Simulation summary

W2NbIr [Ama2, No. 40] was studied in AM05 (remark: doubtful: it includes the strain energy of another functional's geometry), where its energy of formation equals -0.15 eV/atom. V2Pd3Zn [P4/mmm] was studied in PET-OMat-S (machine-learned potential), where its energy of formation equals -0.31 eV/atom. Within SevenNet-l3i5 (machine-learned potential), Li4HfPtO6 [C2, No. 5] is found to have an energy of formation of -2.06 eV/atom. LaCl2I [R-3m, No. 166] was studied in HSE06+D3(BJ), where its energy of formation equals -2.43 eV/atom. Within r2SCAN, FeCo2NiN [P4/mmm, No. 123] is found to have an energy of formation of -0.01 eV/atom. Within r2SCAN, V2Fe3Al [P4/mmm, No. 123] is found to have an energy of formation of -0.14 eV/atom. BaSrHf2O6 [Imm2, No. 44] was studied in MS2 (remark: doubtful: it includes the strain energy of another functional's geometry), where its energy of formation equals -3.56 eV/atom. AuBiOS [Cmme] was studied in OFR2, where its energy of formation equals -0.69 eV/atom. YGa2Sb [P4/mmm, No. 123] was studied in HSE06 (remark: doubtful: it includes the strain energy of another functional's geometry), where its energy of formation equals -0.55 eV/atom. Within LAK, Nb3Pd [Pm-3n, No. 223] is found to have an energy of formation of -0.12 eV/atom. Au2AgIn [P4/mmm] was studied in PET-MAD-S 1.6 (machine-learned potential), where its energy of formation equals -0.13 eV/atom. C19H14Cl3N2ORh [P-1] was studied in r2SCAN+rVV10, where its energy of formation equals -0.10 eV/atom.